Crystal  Symmetry  Case  Functional  Result
Rh₁₆Pt₇Cu  Cm  -  r²SCAN  volume 14.1 Å³ per atom
KInSe  Cmcm  -  PET-MAD-S 1.6 (machine-learned potential)  lowest optical phonon frequency at Γ (imaginary shown as negative) 55.71 1/cm
B31 nickel monosilicide  -  [001], [010] shear strain component = +4.5%  LDA  electronic density of states near the Fermi level (within about 0.2 eV) 0.292 states/eV per atom
TiRuNiZn  Pmmm  -  PET-OMat-S (machine-learned potential)  volume 13.3 Å³ per atom
BaYSi₄  Pbam  -  r²SCAN  calculated VBM–CBM gap 0.00 eV
Si₅C₃  R3m  -  r²SCAN  lowest optical phonon frequency at Γ (imaginary shown as negative) 107.6 1/cm
Mg₂Zn₂Al  P4/mbm  -  r²SCAN  optical absorption per unit volume of a small spherical particle in water between 400 and 700 nm 9.8 μm²/μm³; optical absorption per unit volume of a small spherical particle in water between 700 and 1350 nm 1.4 μm²/μm³
MgZn2-type ZrRu₂(112̄2) surface  -  -  r²SCAN  surface energy per unit area 2.51 J m⁻²
ordered Cd₀.₂Zn₀.₈Se₀.₂Te₀.₈  R3m  -  PET-OMat-S (machine-learned potential)  lowest optical phonon frequency at Γ (imaginary shown as negative) 24.93 1/cm
Pt2BiTe  P-3m1  -  r2SCAN+rVV10  volume 23.5 Å³ per atom
MgIn₂VF₆  Fm3̄m  -  r2SCAN+U shifted to the HSE06 gap  long-wavelength refractive index 1.88; optical dielectric constant 3.55; index of refraction at 589 nm 1.95; photon energy at which the direct absorption coefficient reaches 1 μm⁻¹ 3.95 eV; calculated absorption edge offset above Eg 1.34 eV; photon energy at which the direct absorption coefficient reaches 10 μm⁻¹ 4.36 eV
pyrochlore dysprosium titanate  -  -  r²SCAN  formation energy -3.67 eV/atom